Sr<sub>3</sub>Ni<sub>2</sub>O<sub>5</sub>F<sub>2</sub> (I4/mmm, tetragonal) was studied in r²SCAN, where its maximum local magnetic moment equals 0.94 Bohr magnetons, its μ_0M_s equals 0.00 T, its absolute spin polarisation at the Fermi level equals 0.0 % and its energetic preference for ferromagnetism over the lowest-lying alternative ordering equals -96 meV per magnetic atom.